Ba3PdAs4 (Immm) by r2SCAN+rVV10 -> unit cell volume 482.2 Å³, number of formula units Z 2, volume per atom 30.14 Å³
ordered W0.5Mo0.5O3 (R3m) by AM05 -> unit cell volume (hexagonal axes, 24 atoms) 336.5 Å³